crystal & symmetry & method & remark & result \\
\hline
NiMo2RbO7 & P2/c, monoclinic & DFT-r2SCAN & another spin order may be lower & net magnetic moment 2.99 μB per formula unit \\
HgMnTe$_{2}$ (mercury manganese telluride) & P3m1 & PBEsol+SOC & not the ground state & magnetic moment 4.94 μB per formula unit \\
CaGa intermetallic & R$\bar{3}$m & DFT-r2SCAN & the magnetic order is undecided & net moment per formula unit 0.07 μB \\
NpSbTe & P4/nmm & DFT (LDA) & other calculations of this phase find no net moment & total spin moment per formula unit 3.73 μB \\
Na2(OH)2·3H2O & P2 & r²SCAN+rVV10 & - & net magnetic moment 0.00 μB per formula unit \\
Zn$_{3}$GaN$_{3}$ (zinc gallium nitride) & Cm & DFT-r2SCAN & - & net moment m per formula unit 0.00 Bohr magnetons \\
Zn$_{2}$Co$_{5}$GeB$_{2}$ & P4/mbm & DFT-r2SCAN & - & total magnetic moment per formula unit 0.00 μB \\
Rb$_{2}$Li$_{4}$O$_{3}$ (rubidium lithium oxide) & C2/m & r²SCAN+U & - & total magnetic moment 0.00 μB per formula unit \\
KCeRhS$_{3}$ (potassium cerium rhodium sulfide) & P2$_{1}$/m & r²SCAN+rVV10 & - & magnetic moment per formula unit 0.00 μB \\
hafnium tritelluride & P2$_{1}$/m & vdW-DF3-opt2 & - & magnetic moment 0.00 μB/formula unit \\
HfTiAg$_{4}$ intermetallic & P4/mmm & DFT-r2SCAN & - & magnetic moment 0.40 μB per formula unit \\
Na$_{2}$CrF$_{4}$ (sodium chromium fluoride) & P2$_{1}$/c & r²SCAN+rVV10 & - & magnetic moment 4.00 μB per formula unit \\
Zr6GaC4 & Cmcm & DFT-r2SCAN & - & net magnetic moment 0.30 μB per formula unit \\
Sr7PtSn8O24 & P4mm & r²SCANh & - & magnetic moment per formula unit 0.00 μB \\
Cd$_{2}$AlCr$_{3}$S$_{8}$ (cadmium aluminum chromium sulfide) & R$\bar{3}$m & r²SCAN+rVV10 & another spin order may be lower & net moment per formula unit 9.00 μB \\
silver indium telluride & R3m & DFT-r2SCAN & - & total spin moment 0.00 μB/formula unit \\